First-principles data

CuAu-type MgIn / PBEsol / cell volume (Z = 1): 44.85 Å³ / volume per atom: 22.42 Å³
Ti3AuAl2 [#123] / PBEsol / cell volume (6 atoms): 95.38 Å³ / volume per atom: 15.90 Å³
Ta3Cu5 [P4/mmm] / MACE-MPA-0 (machine-learned potential) / volume of the conventional unit cell: 114.5 Å³ / number of atoms in the cell: 8 / volume per atom: 14.31 Å³
C6H6Ga2F2O4 [#2] / r2SCAN+D3(BJ) / unit cell volume: 208.0 Å³ / number of atoms in the cell: 20